DFT results

PET-OMat-S (machine-learned potential) run on VTi3Si4 (space group Pmmm) finished: unit cell volume = 113.9 Å³, number of atoms in the cell = 8
PET-MAD-S 1.6 (machine-learned potential) run on orthorhombic In2TeS (space group No. 31) (remark: doubtful: it relaxed to a cell whose proportions differ from the given one's by over 8%) finished: unit cell volume = 234.8 Å³, number of formula units Z = 2
PBEsol run on monoclinic KInP2Te7 (space group No. 5) finished: unit cell volume = 737.7 Å³, number of formula units Z = 2
PET-MAD-S 1.6 (machine-learned potential) run on tetragonal Sr2ZnAs2 (space group No. 139) finished: unit cell volume (Z = 2) = 316.6 Å³
r2SCAN run on orthorhombic Hf3Ta5C4 (space group No. 26) finished: unit cell volume (Z = 2) = 350.9 Å³
r2SCAN run on orthorhombic ammonium bromide (space group No. 44) (remark: doubtful: two programs disagree under PBEsol) finished: unit cell volume = 160.4 Å³, number of atoms in the cell = 12
r2SCAN+rVV10 run on orthorhombic calcium dibromide (space group No. 60) finished: unit cell volume (12 atoms) = 384.4 Å³
vdW-DF-cx run on rhombohedral Sc2InGaS6 (space group No. 146) finished: unit cell volume (hexagonal axes) = 622.2 Å³, number of atoms in the cell = 30
PET-OMat-S (machine-learned potential) run on LaPdIn2Si (space group I4mm) finished: unit cell volume = 227.8 Å³, number of atoms in the cell = 10
r2SCAN run on monoclinic K3LiIrO4 (space group No. 12) finished: unit cell volume = 629.3 Å³, number of formula units Z = 4
PET-OMat-S (machine-learned potential) run on tetragonal V8Ru3Pd (space group No. 123) finished: unit cell volume (12 atoms) = 163.5 Å³
r2SCAN+rVV10 run on trigonal NaCoS2 (space group No. 164) finished: unit cell volume = 63.80 Å³, number of atoms in the cell = 4
r2SCAN run on Rh3TlC (space group Pm-3m) finished: unit cell volume (Z = 1) = 69.65 Å³
r2SCAN run on cubic Fr2RbBiF6 (space group No. 225) finished: unit cell volume = 958.2 Å³, number of atoms in the cell = 40, volume per atom = 23.95 Å³
MACE-MPA-0 (machine-learned potential) run on rhombohedral CrGeS2 (space group No. 166) (remark: not the ground state) finished: unit cell volume (hexagonal axes) = 224.8 Å³, number of atoms in the cell = 12, volume per atom = 18.74 Å³
r2SCANh run on tetragonal Zn7Ga16SnGe8N32 (space group No. 121) finished: unit cell volume = 1468 Å³, number of formula units Z = 2
r2SCAN run on tetragonal Ra3SiO5 (space group No. 140) finished: unit cell volume (Z = 4) = 651.6 Å³
LDA+U run on tetragonal Mg2GdCu (space group No. 139) finished: unit cell volume (Z = 2) = 154.7 Å³, volume per atom = 19.34 Å³
WC run on wurtzite cadmium(II) telluride finished: unit cell volume (4 atoms) = 135.8 Å³
r2SCAN+SOC run on tetragonal Ca2ZnGa3Al4 (space group No. 115) finished: unit cell volume (Z = 1) = 197.3 Å³
r2SCANh run on monoclinic Ca7Ag16ZnSe16 (space group No. 5) finished: unit cell volume = 1842 Å³, number of formula units Z = 2
PBEsol run on tetragonal Ni5CuGa4 (space group No. 123) finished: unit cell volume (10 atoms) = 116.5 Å³, volume per atom = 11.65 Å³
TM run on TaSiCSn (space group R3m) finished: unit cell volume (hexagonal axes) = 202.6 Å³, number of atoms in the cell = 12
MACE-MPA-0 (machine-learned potential) run on NbWMoNi (space group F-43m) finished: unit cell volume (16 atoms) = 243.1 Å³